Calculated properties

Within r²SCAN, tetragonal YNiAl5 (#123) is found to have a ρλ along the worst axis of 29.7 ×10⁻¹⁶ Ω m². tetragonal WRu5Ga4 (#123) was studied in r²SCAN, where its reflectance at 450 nm equals 48 %, its reflectance at 550 nm equals 49 %, its reflectance at 633 nm equals 46 % and its reflectance at 650 nm equals 46 %. Within r2SCAN+rVV10, orthorhombic La2AgAlTe5 (#36) is found to have a per-atom electron population of the occupied Te(5s) states of 1.7, a Te 5s-band center vs. VBM (occupied states) of -10.82 eV, a per-atom electron population of the occupied Te(5p) states of 4.5 and a Te 5p-band center vs. VBM (occupied states) of -2.36 eV. monoclinic CdPSeS2 (#12) was studied in r2SCAN+D3(BJ), where its lowest optical phonon frequency at Γ (imaginary shown as negative) equals 26.13 1/cm. Within HSE06, monoclinic Ca2BiNbO6 (#12) (uniaxial strain ∥ [010]: -3%) is found to have an atomic volume of 14 Å^3/atom. Within r²SCAN, B2 ScRu (#221) is found to have a resistivity temperature coefficient α at 300 K of 0.37 % per K, a volume resistivity at 77 K of 0.97 μΩ-cm, a ρ_wire (8 nm, 300 K, best of three axes) of 12 μΩ-cm, a 300 K current-weighted mean free path of conduction electrons of 11 nm, a transport relaxation time τtr (Drude model, 300 K) of 13 fs and a Wiedemann–Franz electronic thermal conductivity at 300 K of 110 W/(m K). Within PBEsol, orthorhombic NiTeSe (#62) is found to have a ρ of 7.61 g/cc, an energy above the lowest-energy combination of other phases of -6 meV per atom and a DOS at the Fermi level of 0.55 per eV per atom. When NiTeSe (kitkaite, P-3m1) is measured, the density is 7.22 g/cm³ (natural mineral). Within r2SCAN+rVV10, rhombohedral VTe2 (#166) is found to have a V 3d PDOS at EF (states/eV/V atom) of 0.24, a Te 5s PDOS at EF (states/eV/Te atom) of 0.001 and a Te 5p PDOS at EF (states/eV/Te atom) of 0.088. Mg2Cu3Si (P63/mmc) was studied in phonons alone in PBEsol, at 300 K, where its electron mean free path λ (300 K) equals 22.0 nm. Within r2SCAN with HSE06 band edges, H_{i} in tetragonal Ag2GaAlS4 (#82) is found to have a spectral width of the emission at T = 300 K (h⁺ capture, initial q = -1) of 0.50 eV. Within r²SCAN, V_{Ge}^{0} in hexagonal Ti4GeN3 (#194) is found to have a vacancy-induced Δμ_tot of 0.00 μB. Within BLYP, tetragonal Ti3RuZn2 (#123) (uniaxial strain ∥ [001]: +3%) is found to have a theoretical bandgap of 0.0 eV. Li_{Sr} in hexagonal Sr3SbBO3 (#194) (Wyckoff 4f, x = 1/3, y = 2/3, z = 0.61) was studied in r2SCAN with HSE06 band edges (remark: further charges may be stable), where its ZPL energy for electron capture by the 0 charge state equals 1.90 eV, its relaxation energy for electron capture in charge state 0 equals 0.42 eV, its ⟨ħω⟩ (e⁻ capture, initial q = 0) equals 36 meV, its lower bound on the Huang–Rhys factor S for electron capture in charge state 0 equals 11.8, its classical nonradiative multiphonon (NMP) barrier for electron capture in charge state 0 equals 1.28 eV and its luminescence band maximum for radiative capture of an electron by the defect with charge 0 equals 1.48 eV. Fe4Co3 (R3m) was studied in r²SCAN, where its heat of formation equals -0.1 eV atom⁻¹. Within r²SCAN, hexagonal Er5NiPb3 (#193) is found to have an incompressibility of 66 GPa. Within r²SCAN, a disordered solid solution of CaSnxRu1−xO3 (x = 0.25) (#62) is found to have an atomic volume of 12 Å^3/atom.